DFT results

Calculations on RbAgPaTe3 in P21/m with r2SCAN+rVV10 yield an electron occupation of the 4p subshell per rubidium atom of 6.0, a rubidium 4p band centre (filled states only, valence band top at zero) of -11.73 eV, an electron occupation of the 4d subshell per silver atom of 9.9, a silver 4d band centre (filled states only, valence band top at zero) of -4.42 eV, an electron occupation of the 6d subshell per protactinium atom of 2.6 and an electron occupation of the 5f subshell per protactinium atom of 1.8.

With DFT-r2SCAN, we obtain for AsCoRh in F-43m, no. 216 an electron occupation of the 4p subshell per arsenic atom of 3.6 and a normalized first moment of the occupied As 4p projected density of states about EF of -5.30 eV.